Computed values

We ran PBEsol+DMFT on Pd5S5O3 (space group Cm) and found that its electronic specific-heat coefficient γ is 20.63 mJ/(mol K²). We ran r²SCAN on CaAu7 (space group Fm-3m) and found that its energy above the hull (EAH) is 107 meV/atom, its cohesive energy is 3.49 eV per atom, its D(EF) is 0.38 per eV per atom, its bare Sommerfeld coefficient is 7.20 mJ/(mol K²), its D_calc is 16 g cm⁻³ and its E_form (SOC) is -0.230 eV per atom. When Fe3RuRh6 (space group P21/m) is calculated with r²SCAN, the energy above the hull (EAH) is 74 meV/atom, the cohesive energy is 5.36 eV per atom, the D(EF) is 0.75 per eV per atom, the bare Sommerfeld coefficient is 17.7 mJ/(mol K²) and the D_calc is 11 g cm⁻³. When ScRuP (space group P-62m) is calculated with r²SCAN, the energy above the hull (EAH) is 0.0 meV/atom, the cohesive energy is 5.86 eV per atom, the D(EF) is 0.30 per eV per atom, the bare Sommerfeld coefficient is 2.10 mJ/(mol K²) and the D_calc is 6.58 g cm⁻³. When Y2RuZnB (space group P4/mmm) is calculated with PBEsol+DMFT, the electronic specific-heat coefficient γ is 9.185 mJ/(mol K²). When ScIr3 (space group I4/mmm) is calculated with r²SCAN, the energy above the hull (EAH) is 32 meV/atom, the cohesive energy is 6.98 eV per atom, the D(EF) is 0.63 per eV per atom, the bare Sommerfeld coefficient is 5.96 mJ/(mol K²), the D_calc is 17.12 g cm⁻³ and the E_form (SOC) is -0.626 eV per atom. We ran r²SCAN on WNi3Rh4 (space group Pmma) and found that its energy above the hull (EAH) is 81 meV/atom, its cohesive energy is 5.53 eV per atom, its D(EF) is 1.03 per eV per atom, its bare Sommerfeld coefficient is 19.44 mJ/(mol K²), its D_calc is 12.45 g cm⁻³ and its E_form (SOC) is -0.061 eV per atom. When half-Heusler TbPtSb is calculated with r²SCAN, the vib. entropy (50 K) is 17.1 J/(mol K), the vib. entropy (100 K) is 49.8 J/(mol K), the vib. entropy (200 K) is 95.4 J/(mol K), the vib. entropy (298 K) is 123.9 J/(mol K), the vib. entropy (600 K) is 175.5 J/(mol K) and the vib. entropy (1000 K) is 213.6 J/(mol K). We ran PBEsol+DMFT on HfV3N2 (space group Amm2) (on the lattice of HfZr3N2) and found that its electronic specific-heat coefficient γ is 54.924 mJ/(mol K²). We ran r²SCAN on CaScO(BO3) (space group Pnma) and found that its constant-volume heat capacity (Cv, 50 K) is 12.6 J/(mol K), its constant-volume heat capacity (Cv, 100 K) is 44.1 J/(mol K), its constant-volume heat capacity (Cv, 200 K) is 92.4 J/(mol K), its constant-volume heat capacity (Cv, 298 K) is 119.0 J/(mol K), its constant-volume heat capacity (Cv, 600 K) is 152.6 J/(mol K) and its constant-volume heat capacity (Cv, 1000 K) is 165.2 J/(mol K). When Cu2InBS4 (space group I-4) is calculated with GGA-PBEsol, the orientation-averaged linear thermal expansion coefficient αL(300 K) is 8.147 ppm/K, the mode-averaged Grüneisen parameter at T = 300 K is 1.134, the Cp at 300 K is 171.44 J/(mol K) and the entropy at 298.15 K is 217.36 J/(mol K). In the lab, MoC0.5 (α-CMo2, orthorhombic, Pbcn) shows a Sommerfeld coefficient of 3.41 mJ/(mol K²) (carbon ordered, low-temperature heat capacity). When CMo2 (space group P-3m1) is calculated with PBEsol+DMFT, the electronic specific-heat coefficient γ is 3.693 mJ/(mol K²). When LaRh3Ga2 (space group P6/mmm) is calculated with PBEsol+DMFT, the electronic specific-heat coefficient γ is 8.184 mJ/(mol K²). We ran r²SCAN on Ca4PdSn8 (space group Pmm2) and found that its energy above the hull (EAH) is 103 meV/atom, its cohesive energy is 3.45 eV per atom, its D(EF) is 0.50 per eV per atom, its bare Sommerfeld coefficient is 15.3 mJ/(mol K²), its D_calc is 5.78 g cm⁻³ and its E_form (SOC) is -0.487 eV per atom. We ran PBEsol+DMFT on A15 V3Ir and found that its electronic specific-heat coefficient γ is 7.724 mJ/(mol K²). When Y6CTe2 (space group P21/c) is calculated with r2SCAN+rVV10, the energy above the hull (EAH) is 50 meV/atom, the cohesive energy is 5.13 eV per atom, the D(EF) is 0.74 per eV per atom, the bare Sommerfeld coefficient is 15.75 mJ/(mol K²), the D_calc is 5.57 g cm⁻³ and the E_form (SOC) is -0.821 eV per atom.